Calculated properties

[r2SCAN+rVV10] NiBi3 (space group Pnma), dilute Si solute (remark: it replaces Bi; with a chemical potential of 0.0 eV for the replaced atom): enthalpy of dissolution of the solute from its elemental form = 0.37 eV
[PBEsol] AlGaInN₃ (space group P3m1): m_e* = 0.13 m0